{"formula": "monoclinic AuSr2O3", "sg": "C2/m", "xc": "HSE", "theoretical band gap E_g [eV]": 2.3}
{"formula": "LiVN2", "sg": "Pna21", "xc": "HSE", "theoretical band gap E_g [eV]": 2.3}
{"formula": "Cs3NbO2S2", "sg": "Imm2", "xc": "r²SCAN", "theoretical band gap E_g [eV]": 3.5}
{"formula": "orthorhombic CuLaO3", "sg": "Ama2", "case": "(010) surface plane, thickness t = 6.3 Å", "xc": "HSE", "theoretical band gap E_g [eV]": 2.1}
{"formula": "half-Heusler lanthanum platinum bismuthide", "sg": "F-43m", "xc": "LDA", "theoretical band gap E_g [eV]": 0.0}
{"formula": "trigonal WNbSSe3", "sg": "P3m1", "case": "+1.6% biaxial strain parallel to (0001), zero out-of-plane strain", "xc": "BEEF-vdW", "theoretical band gap E_g [eV]": 0.0}
{"formula": "TiMnRhGe", "sg": "F-43m", "xc": "HSE", "theoretical band gap E_g [eV]": 1.0}
{"formula": "cubic InNd3N", "sg": "Pm-3m", "xc": "PBEsol+U+SOC", "theoretical band gap E_g [eV]": 0.0}